Simulation summary

crystal, symmetry, method, result
monoclinic I₅IrThY₃, Cm, r2SCAN+rVV10, unit-cell volume 684.2 Å³; number of atoms in the cell 20
orthorhombic Pb₃SSe₂SnTe, Fmm2, PET-OMat-S (machine-learned potential), unit-cell volume (Z = 8) 1942 Å³; volume per atom 30.35 Å³
rhombohedral Hg₅SeTe₄, R3m, r2SCAN+rVV10, "unit-cell volume (hexagonal axes, 30 atoms) 1007 Å³"
Ba3Hf2O7, I4/mmm, PET-OMat-S (machine-learned potential), unit-cell volume (24 atoms) 387.9 Å³
simple cubic barium bismuthate, -, DFT-HSE06, unit-cell volume 82.77 Å³; number of formula units Z 1
orthorhombic GaIn₄N₅, Imm2, DFT-PBEsol, unit-cell volume 291.8 Å³; number of formula units Z 2; volume per atom 14.59 Å³
hexagonal Al₂Ru₃, P6̄m2, DFT-r2SCAN, unit-cell volume (Z = 1) 77.12 Å³
cubic cerium monosulfide, Fm3̄m, optB86b-vdW, unit-cell volume (Z = 4) 180.8 Å³
monoclinic barium uranate, P2₁/c, DFT-r2SCAN, unit-cell volume 199.2 Å³; number of formula units Z 2; volume per atom 16.60 Å³
Ti2W2CN, Imm2, DFT-r2SCAN, unit-cell volume 149.7 Å³; number of atoms in the cell 12; volume per atom 12.48 Å³
CuAl2-type dimanganese boride, -, HSE06+D3, unit-cell volume (12 atoms) 131.2 Å³
cubic Ga₃In₂La₃O₁₂, Ia3̄d, r2SCANh, unit-cell volume 2163 Å³; number of formula units Z 8; volume per atom 13.52 Å³
tetragonal titanium nitride fluoride, I4₁md, r2SCAN+D4, unit-cell volume 147.5 Å³; number of formula units Z 4
orthorhombic As₂K₂Pt, Cmcm, DFT-PBE, unit-cell volume (Z = 4) 571.4 Å³
CoNi2Ga, P4/mmm, DFT-r2SCAN, unit-cell volume (Z = 1) 45.30 Å³
trigonal aluminum selenide, P3m1, r2SCAN+rVV10, unit-cell volume 114.8 Å³; number of atoms in the cell 5
cubic europium monoxide, Fm3̄m, PBE+D3, unit-cell volume 125.9 Å³; number of atoms in the cell 8; volume per atom 15.74 Å³
tetragonal Ge₂LaPdSi, I4mm, rev-vdW-DF2, unit-cell volume (10 atoms) 201.7 Å³; volume per atom 20.17 Å³
ScAl2P3, P-6m2, PET-MAD-S 1.6 (machine-learned potential), unit-cell volume (Z = 1) 103.0 Å³; volume per atom 17.17 Å³
Ca2PbSnSi2O10, P-1, DFT-r2SCAN, unit-cell volume 202.2 Å³; number of atoms in the cell 16
monoclinic Cu₄SnTe₆Zr, Cm, MACE-MPA-0 (machine-learned potential), unit-cell volume 708.4 Å³; number of formula units Z 2
tetragonal Au₄Rh, I4/m, DFT-PBEsol, unit-cell volume 162.8 Å³; number of formula units Z 2
tetragonal Ag₉SrZn₂, I4₁/amd, DFT-r2SCAN, unit-cell volume (48 atoms) 910.1 Å³
wurtzite aluminum phosphide, -, PET-OMat-S (machine-learned potential), unit-cell volume (4 atoms) 83.54 Å³